DFT results

- AuSn₂Sb (C2/m): DFT (r2SCAN) unit cell volume (Z = 2) 206.3 Å³
- Ta₂NbSbO₁₀ (Amm2): PET-MAD-S 1.6 (machine-learned potential) unit cell volume 476.7 Å³, number of formula units Z 2
- Mg₄SnSe₅ (Imm2): DFT (r2SCAN) unit cell volume (Z = 2) 563.2 Å³
- In3Ga2P3As2 (Imm2): DFT (LDA) unit cell volume (20 atoms) 479.9 Å³
- TiNbB₂ (Pm): MS-PBEl unit cell volume 44.06 Å³, number of formula units Z 1, volume per atom 11.02 Å³
- CdI2-type hafnium diselenide: DFT (LDA) unit cell volume (3 atoms) 69.68 Å³
- WTlF6 (R-3): DFT (r2SCAN) unit cell volume (hexagonal axes) 619.2 Å³, number of atoms in the cell 24
- ReMo₃SSe₇ (Pm): vdW-DF2 unit cell volume (Z = 1) 276.8 Å³
- zincblende molybdenum mononitride: DFT-PBE unit cell volume 100.4 Å³, number of formula units Z 4
- Sr₂PdAl (R3m): r²SCAN+rVV10 unit cell volume (hexagonal axes, Z = 3) 405.0 Å³
- BaAg2Al2 (I4/mmm): DFT-PBE unit cell volume (10 atoms) 243.4 Å³
- InSc₃O₆ (Cm): TPSS unit cell volume (20 atoms) 251.4 Å³